Hf$_{3}$Ti$_{3}$CoSeS in P$\bar{6}$ | TM | density of states N(E) averaged over approximately E$_{F}$ ± 0.2 eV 0.608 states/eV per atom
VPd$_{3}$ in P6$_{3}$/mmc, +1.5% equibiaxial strain in (0001) | rVV10 | density of states N(E) averaged over approximately E$_{F}$ ± 0.2 eV 0.866 states/eV per atom | spin polarization near the Fermi level 70.58 % | maximum local spin moment 1.108 μB | magnetocrystalline anisotropy energy (positive for an easy axis) -0.097 meV per atom | magnetocrystalline anisotropy energy density (positive for an easy axis) -1.010 MJ/m³ | orbital moment of the most magnetic element 0.002 μB
ZrCuSiP in P4/nmm | GGA-PBEsol | density of states N(E) averaged over approximately E$_{F}$ ± 0.2 eV 0.168 states/eV per atom
Sc3Ni2Zn in P4/mmm | GGA-PBEsol | density of states N(E) averaged over approximately E$_{F}$ ± 0.2 eV 0.657 states/eV per atom
TaRu3Ga2 in P4/mmm | r²SCAN (remark: doubtful) | density of states N(E) averaged over approximately E$_{F}$ ± 0.2 eV 0.315 states/eV per atom
Au$_{2}$Ag$_{2}$Ga in P4/mbm, -3% strain along the [110] axis, no transverse cell relaxation | optB88-vdW | density of states N(E) averaged over approximately E$_{F}$ ± 0.2 eV 0.307 states/eV per atom
monoclinic TaTe$_{2}$ in C2/m, +1.5% equibiaxial strain in (100) | rev-vdW-DF2 | density of states N(E) averaged over approximately E$_{F}$ ± 0.2 eV 0.392 states/eV per atom | E(ε) − E(0) 2.514 meV per atom | average of the two in-plane principal stresses (tension taken as positive) 0.987 GPa
TiTaNb$_{2}$N$_{4}$ in P4mm, keeping the HfTaNb$_{2}$N$_{4}$ lattice | r2SCAN+SOC | density of states N(E) averaged over approximately E$_{F}$ ± 0.2 eV 0.457 states/eV per atom
Mg$_{2}$HfZrSb$_{4}$ in P2/m | DFT-LDA | density of states N(E) averaged over approximately E$_{F}$ ± 0.2 eV 0.300 states/eV per atom
MgLaZn$_{2}$In in I$\bar{4}$m2 | rev-vdW-DF2 | density of states N(E) averaged over approximately E$_{F}$ ± 0.2 eV 0.606 states/eV per atom
Mo$_{3}$S$_{4}$Te$_{2}$ in P$\bar{3}$m1 | DFT-LDA | density of states N(E) averaged over approximately E$_{F}$ ± 0.2 eV 0.359 states/eV per atom
PtNbSe$_{4}$ in P2/m, keeping the ZrNbSe$_{4}$ lattice | r²SCAN | density of states N(E) averaged over approximately E$_{F}$ ± 0.2 eV 0.540 states/eV per atom
HfN in P$\bar{6}$2m | TPSS | density of states N(E) averaged over approximately E$_{F}$ ± 0.2 eV 0.606 states/eV per atom
VPd$_{5}$ in Cmmm | r²SCAN | density of states N(E) averaged over approximately E$_{F}$ ± 0.2 eV 0.974 states/eV per atom | spin polarization near the Fermi level 48.98 % | maximum local spin moment 1.642 μB
Rh$_{3}$Co$_{2}$ in Cmmm | PBEsol+SOC | density of states N(E) averaged over approximately E$_{F}$ ± 0.2 eV 1.332 states/eV per atom | maximum local spin moment 1.710 μB | largest magnitude of the atomic orbital moment μ$_{L}$ 0.074 μB
B1 InP | optB86b-vdW | density of states N(E) averaged over approximately E$_{F}$ ± 0.2 eV 0.557 states/eV per atom | mean magnitude of the group velocity on the Fermi surface 7.229 10⁵ m/s